Crystal	Symmetry	Case	Functional	Remark	Result
tetragonal Co9Si4B2	I-42m, no. 121	-	r²SCAN	-	elastic constant (C11) 412 GPa; elastic constant (C12) 153 GPa; elastic constant (C13) 159 GPa; elastic constant (C33) 383 GPa; elastic constant (C44) 118 GPa; elastic constant (C66) 123 GPa
orthorhombic NaCd2ZnF8	Cmmm, no. 65	-	r²SCAN	-	mean Bader charge (Na) 0.91 e; mean Bader charge (Cd) 1.55 e; mean Bader charge (Zn) 1.70 e; mean Bader charge (F) -0.71 e
In5GaP6	P3m1	-	PBEsol	-	volume 24.5 Å³/atom
orthorhombic potassium cadmium trifluoride	-	(100) surface plane, 2 F termination above K	r²SCAN	-	theoretical gap at face 3.94 eV
Hf2TiCoV4Ge4	Amm2	at 5 GPa	r²SCAN	-	theoretical band gap 0.00 eV
rhombohedral Ir2Pd3	R-3m, no. 166	-	r²SCAN	-	bulk modulus 247 GPa
orthorhombic SrCa2Cr3Ni3P6	F222, no. 22	-	CHGNet 0.3.0 (machine-learned potential)	-	volume 16.6 Å³/atom
rhombohedral ordered Cd0.6Hg0.4S0.6Se0.4	R3m, no. 160	-	Stillinger-Weber (force field)	without LO-TO splitting	top optical phonon 368 cm-1
hexagonal LuFe4B	P6/mmm, no. 191	-	r²SCAN	-	reflectance (450 nm) 54 %; reflectance (550 nm) 58 %; reflectance (633 nm) 59 %; reflectance (650 nm) 59 %
monoclinic Ce2Rh2Ga	C2/c, no. 15	-	r²SCAN	-	plasma frequency 2.11 eV; rms Fermi velocity 1.75 ×10⁵ m/s; resistivity times mean free path 24.6 ×10⁻¹⁶ Ω m²; lowest plasma frequency 2.01 eV; highest plasma frequency 2.29 eV; resistivity times mean free path along best axis 21.2 ×10⁻¹⁶ Ω m²
trigonal ScAl2Mo3O9	P-3, no. 147	-	r2SCAN+U	-	energy of formation -2.71 eV/atom
tetragonal BePbSb2	I-42d, no. 122	-	r2SCAN+D3(BJ)	-	volume 28.9 Å³/atom
P63/mmc Ti3Al(20-21) on P-4m2 AlInAs2(100) [zincblende (110)]	-	-	r2SCAN+rVV10	-	shortest distance across 2.50 Å; interface dipole -0.20 eV
orthorhombic Mg2CoIn	Cmcm, no. 63	-	r²SCAN	-	elastic constant (C11) 93.6 GPa; elastic constant (C12) 66.2 GPa; elastic constant (C13) 24.8 GPa; elastic constant (C22) 116 GPa; elastic constant (C23) 14.2 GPa; elastic constant (C33) 93.7 GPa
tetragonal CoCu5	P4/mmm, no. 123	-	PBEsol	doubtful	magnetocrystalline anisotropy (positive for an easy axis) 0.049 meV/atom; magnetocrystalline anisotropy per volume (positive for an easy axis) 0.704 MJ/m³
tetragonal ordered Mg0.2Cd0.8O	I4/m, no. 87	p-type conduction	r2SCAN with spin–orbit coupling	The undoped crystal's own electrons and holes change the coefficient by 10 μV/K or more up to 10¹⁹ per cm³ at 600 K and up to 10²⁰ at 900 K, and the second set's often at heavier doping and lower temperature too. Those values, of which some even have their sign reversed, hang on the gap, and on giving electrons and holes the same relaxation time. r2SCAN usually makes a gap too narrow. HSE06 gives these bands a gap of 1.33 eV	Seebeck coefficient at 600 K (doping 1e+18 per cm³) 36 μV/K; Seebeck coefficient at 600 K (doping 1e+19 per cm³) 588 μV/K; Seebeck coefficient at 600 K (doping 1e+20 per cm³) 416 μV/K; Seebeck coefficient at 600 K (doping 1e+21 per cm³) 221 μV/K